Calculated properties

compound	space group	theory	result
trigonal BaRhAsO6	P-31c	r2SCAN	unit-cell volume (Z = 2) 257.3 Å³
orthorhombic BeW2O7	Pnn2	PBE	unit-cell volume 268.8 Å³; number of formula units Z 2